CsAu2Cl3 in Cmcm
functional: PET-MAD-S 1.6 (machine-learned potential)
unit-cell volume (24 atoms): 715.4 Å³

Co5Ge3 in Cmmm
functional: PET-OMat-S (machine-learned potential)
unit-cell volume (Z = 2): 187.2 Å³

CuAgWS4 in I222
functional: vdW-DF3-opt1
unit-cell volume (Z = 2): 306.7 Å³
volume per atom: 21.90 Å³

C20H10Br8O4 in P-1
functional: SevenNet-l3i5+D3(BJ) (machine-learned potential)
remark: doubtful: it relaxed to a cell whose proportions differ from the given one's by over 8%
unit-cell volume: 609.8 Å³
number of atoms in the cell: 42

Ca8Cu2O9 in C2/m
functional: r2SCAN
unit-cell volume: 519.5 Å³
number of atoms in the cell: 38

dinickel germanide in Pnma
functional: PET-OMat-S (machine-learned potential)
unit-cell volume (12 atoms): 142.8 Å³

SnSiGe2 in P2
functional: LDA
unit-cell volume: 77.22 Å³
number of atoms in the cell: 4

CuRu2O6 in P321
functional: r2SCAN
unit-cell volume (Z = 3): 269.7 Å³
volume per atom: 9.990 Å³